Fe2Co3Pt2 (space group C2/m, no. 12) by PET-OMat-S (machine-learned potential) => volume of the conventional unit cell (14 atoms) 165.1 Å³, volume per atom 11.79 Å³
CrRuFeGa (space group F-43m) by N12 => unit cell volume (Z = 4) 193.9 Å³
Cs2Rb2KNa3S4 (space group Fmm2, no. 42) by r2SCAN meta-GGA => unit cell volume 1473 Å³, number of formula units Z 4, volume per atom 30.70 Å³
HgZnSe2 (space group Pmc21, no. 26) by r2SCAN meta-GGA => unit cell volume 207.3 Å³, number of formula units Z 2
Ni3S8 (space group R-3, no. 148) by r2SCAN meta-GGA => unit cell volume (hexagonal axes, Z = 3) 534.9 Å³
GaAl2P3 (space group I-4m2, no. 119) by DFT (PBE) => unit cell volume 252.7 Å³, number of formula units Z 2
Ti2WC2Si (space group P3m1) by PET-MAD-S 1.6 (machine-learned potential) => unit-cell volume (12 atoms) 144.0 Å³
TiNi6As (space group P4/mmm, no. 123) by SG4 => volume of the unit cell (Z = 1) 89.45 Å³
RbKCrO3 (space group P-1) by r2SCAN+U => unit cell volume 194.0 Å³, number of atoms in the cell 12
Tl2Pb2CrO6 (space group I4/mmm, no. 139) by DFT (PBE) => cell volume V (22 atoms) 338.8 Å³, volume per atom 15.40 Å³
TaNbCr4Mo2 (space group P-4m2) by PET-OMat-S (machine-learned potential) => cell volume V 114.6 Å³, number of formula units Z 1
WTi2S6 (space group C2/m, no. 12) by rev-vdW-DF2 => conventional cell volume 339.1 Å³, number of formula units Z 2